When hexagonal SrGa2 (P6/mmm, hexagonal) is calculated with r²SCAN, the unit cell volume is 77.51 Å³ and the number of formula units Z is 1.

When tetragonal BaMg2Sb2 (I4/mmm, tetragonal) is calculated with r2SCAN+rVV10, the cell volume V is 304.8 Å³, the number of atoms in the cell is 10 and the volume per atom is 30.48 Å³.